Computed values

Crystal	Space group	Functional	Result
Ba₃SrNb₂O₉	P6₃/m, hexagonal	r2SCAN+rVV10	magnetic moment 0.00 μB/atom
rock-salt barium monotelluride	-	HSE06@PBE	theoretical smallest direct gap 2.575 eV